compound; space group; functional; energy above hull [meV/atom]; cohesive energy [eV/atom]; density [g/cm³]
PdRhF₆; P2₁/c; r2SCAN; 25; 3.47; 5.35